Simulation summary

With r²SCAN+rVV10, we obtain for niobium palladium telluride (Nb$_{2}$PdTe$_{6}$) (space group C2/m, No. 12) a Re(ε) at 633 nm of 10 and an imaginary dielectric function ε$_{2}$(633 nm) of 14.
Calculations on Ni3Bi2 (space group Ibam) with r2SCAN meta-GGA yield a Re(ε) at 633 nm of -1.4 and an imaginary dielectric function ε$_{2}$(633 nm) of 16.
Calculations on strontium rhodium oxide (SrRhO$_{3}$) (space group Cmcm, No. 63) with r2SCAN meta-GGA yield a Re(ε) at 633 nm of 8.6 and an imaginary dielectric function ε$_{2}$(633 nm) of 4.3.
Calculations on MgAg$_{9}$Zn$_{2}$ intermetallic (space group P4/mmm, No. 123) with r2SCAN meta-GGA yield a Re(ε) at 633 nm of -16 and an imaginary dielectric function ε$_{2}$(633 nm) of 2.8.
With r2SCAN meta-GGA, we obtain for MgMnGa$_{2}$ intermetallic (space group P4/mmm, No. 123) a Re(ε) at 633 nm of -8.6 and an imaginary dielectric function ε$_{2}$(633 nm) of 32.
Calculations on Y$_{3}$Ir$_{2}$PtIn$_{2}$Sn (space group Amm2, No. 38) with r2SCAN meta-GGA yield a Re(ε) at 633 nm of 2.3 and an imaginary dielectric function ε$_{2}$(633 nm) of 14.
With r2SCAN meta-GGA, we obtain for BaPd2GaSn (space group P4/nmm) a Re(ε) at 633 nm of -12 and an imaginary dielectric function ε$_{2}$(633 nm) of 14.
With r2SCAN meta-GGA, we obtain for BaAl$_{2}$ intermetallic (space group C2/m, No. 12) a Re(ε) at 633 nm of 6.0 and an imaginary dielectric function ε$_{2}$(633 nm) of 16.
With r²SCAN+rVV10, we obtain for potassium molybdenum arsenide (K$_{2}$Mo$_{3}$As$_{3}$) (space group P$\bar{6}$m2, No. 187) a Re(ε) at 633 nm of 17 and an imaginary dielectric function ε$_{2}$(633 nm) of 8.9.
Calculations on YAg$_{6}$O$_{8}$Cl (space group Fm$\bar{3}$m, No. 225) with r2SCAN meta-GGA yield a Re(ε) at 633 nm of 3.8 and an imaginary dielectric function ε$_{2}$(633 nm) of 5.1.
With r2SCAN meta-GGA, we obtain for LaMg$_{10}$Zn$_{2}$ intermetallic (space group Fmmm, No. 69) a Re(ε) at 633 nm of -23 and an imaginary dielectric function ε$_{2}$(633 nm) of 22.
Calculations on titanium nitride (Ti$_{4}$N) (space group Pm$\bar{3}$m, No. 221) with r2SCAN meta-GGA yield a Re(ε) at 633 nm of 1.6 and an imaginary dielectric function ε$_{2}$(633 nm) of 19.